r2SCAN predicts that Au2ZnSiSe4 (Pmn21) has a conventional cell volume of 391.2 Å³ and a number of atoms in the cell of 16. r2SCAN predicts that Sc2InAlO6 (R3) has a conventional cell volume (hexagonal axes, 30 atoms) of 332.2 Å³ and a volume per atom of 11.07 Å³. r2SCAN predicts that K2BiAuO4 (P-1) has a conventional cell volume of 312.0 Å³ and a number of formula units Z of 2. MACE-MPA-0 (machine-learned potential) predicts that Ru2GeSi (P2_1) has a conventional cell volume of 111.6 Å³ and a number of atoms in the cell of 8. PBEsol gives SiGe (I-4m2) a conventional cell volume of 66.48 Å³, a number of formula units Z of 2 and a volume per atom of 16.62 Å³. PBE gives FePd3PtNi3 (P-4m2) a conventional cell volume of 107.4 Å³ and a number of formula units Z of 1. r2SCAN+D4 predicts that Li2In2SiSe6 (Cc) has a conventional cell volume (Z = 4) of 1115 Å³. LAK gives Co8Ge5Si3 (R3) a conventional cell volume (hexagonal axes, 48 atoms) of 565.1 Å³. HSEsol gives monoclinic Ag3VO4 a conventional cell volume (Z = 4) of 456.6 Å³. r2SCAN+D3(BJ) gives KSi (P3m1) a conventional cell volume of 133.6 Å³ and a number of atoms in the cell of 4. BLYP+D3(BJ) gives Mg4SSe3 (Pmm2) a conventional cell volume (8 atoms) of 198.1 Å³. r2SCAN+U predicts that BaMnAsO6 (P312) has a conventional cell volume (Z = 1) of 123.1 Å³ and a volume per atom of 13.68 Å³. PET-OMAD-S (machine-learned potential) predicts that In2BP2As (Imm2) has a conventional cell volume of 249.1 Å³ and a number of atoms in the cell of 12. PET-OMAD-S (machine-learned potential) predicts that TaVO5 (I4mm) has a conventional cell volume of 237.3 Å³ and a number of atoms in the cell of 14. PBE predicts that KBaAg (Cmcm) has a conventional cell volume (Z = 4) of 590.0 Å³. PW91 predicts that MgPb2Se2Te (Imm2) has a conventional cell volume of 352.7 Å³ and a number of formula units Z of 2. r2SCAN+D3(BJ) predicts that K2In2I5Br (P1) has a conventional cell volume (10 atoms) of 420.0 Å³. PBEsol gives Pt3NiSi4 (R3) a conventional cell volume (hexagonal axes) of 333.9 Å³, a number of atoms in the cell of 24 and a volume per atom of 13.91 Å³. r2SCAN gives Pt5SiAs (P4/mmm) a conventional cell volume (Z = 1) of 109.3 Å³. HSE06 gives LiGaSnSe4 (Aem2) a conventional cell volume of 750.6 Å³ and a number of atoms in the cell of 28. r2SCAN gives NiGaSi2O6 (R3) a conventional cell volume (hexagonal axes) of 256.8 Å³ and a number of atoms in the cell of 30. MACE-MPA-0+D3(BJ) (machine-learned potential) predicts that Bi2Te3 (R-3c) has a conventional cell volume (hexagonal axes, 30 atoms) of 1099 Å³. r2SCAN+U predicts that PbMnNpO5 (P-1) has a conventional cell volume of 251.0 Å³ and a number of atoms in the cell of 16. r2SCAN predicts that PbHgO2 (R-3m) has a conventional cell volume (hexagonal axes, 12 atoms) of 248.3 Å³ and a volume per atom of 20.69 Å³.